Simulation summary

Within r2SCAN+rVV10, CrRu5Si4 [P4/mmm, tetragonal] (remark: not the ground state) is found to have a formation energy of -0.54 eV per atom.
A random alloy of ZnSn0.5Si0.5As2 [I-42d] was studied in r2SCAN+rVV10, where its formation energy equals -0.25 eV per atom.